First-principles data

compound & space group & case & method & result \\
\hline
Fe8GaGe2 & Immm & - & DFT (r2SCAN) & states at the Fermi level per eV per atom of its element (Fe 3d) 0.51; states at the Fermi level per eV per atom of its element (Ga 4s) 0.035; states at the Fermi level per eV per atom of its element (Ga 4p) 0.28; states at the Fermi level per eV per atom of its element (Ge 4s) 0.037; states at the Fermi level per eV per atom of its element (Ge 4p) 0.31 \\
SrTiVO5 & C2/c & - & r2SCAN+U & Curie Weiss temperature 7.6 K \\
Sc2NiZn3 & R-3m & - & DFT (r2SCAN) & interband ε2 (3 eV) 9.2; interband ε2 (5 eV) 9.8 \\
Sn4SSe6Te & P3m1 & uniaxial [11-20] strain of +4.5%, laterally clamped & rVV10 & calculated band gap 0.0 eV \\